Calculated properties

crystal; symmetry; functional; result
KTiOTe; Pmm2, no. 25; GGA-PBE; unit-cell volume (4 atoms) 109.8 Å³
La2MnZnAs2S2; P-4m2, no. 115; GGA-PBEsol; "unit-cell volume 175.8 Å³; number of formula units Z 1; volume per atom 21.97 Å³"
MoTa2W3; P4/mmm; PET-MAD-S 1.6 (machine-learned potential); "unit-cell volume 98.90 Å³; number of atoms in the cell 6"
BaSrSn4; P2/m, no. 10; BEEF-vdW; "unit-cell volume 215.9 Å³; number of formula units Z 1; volume per atom 35.99 Å³"
ScOsGe; P-62m; SevenNet-l3i5 (machine-learned potential); unit-cell volume (9 atoms) 146.6 Å³
LaYCu2O4; P-3m1, no. 164; r²SCAN; "unit-cell volume (Z = 1) 133.9 Å³; volume per atom 16.74 Å³"
Zr2MoGe2; P4/mbm, no. 127; MACE-MPA-0 (machine-learned potential); "unit-cell volume 180.2 Å³; number of atoms in the cell 10"
MnCoNiGe; F-43m, no. 216; PET-OMat-S (machine-learned potential); unit-cell volume (Z = 4) 192.0 Å³
Bi2Re2O9; I4/mmm, no. 139; r²SCAN; "unit-cell volume 339.6 Å³; number of atoms in the cell 26; volume per atom 13.06 Å³"
Ca2NiCu3Ge4; P-4m2, no. 115; r²SCAN; "unit-cell volume 170.0 Å³; number of atoms in the cell 10"
Pb6Se5S; P-62m, no. 189; MACE-MPA-0 (machine-learned potential); "unit-cell volume (12 atoms) 360.0 Å³; volume per atom 30.00 Å³"
TiNbGe; P3m1, no. 156; GGA-PBE; unit-cell volume (Z = 1) 52.62 Å³
LuSc2InN; P4/mmm, no. 123; AM05; "unit-cell volume 91.20 Å³; number of atoms in the cell 5"
Ba3MoO6; R-3, no. 148; r²SCAN+rVV10; unit-cell volume (hexagonal axes, 60 atoms) 1091 Å³
D019 Ti3Al; -; GGA-PBEsol; "unit-cell volume 129.1 Å³; number of formula units Z 2; volume per atom 16.14 Å³"
Ba3SrO8; Immm; HSE06; "unit-cell volume 382.8 Å³; number of formula units Z 2; volume per atom 15.95 Å³"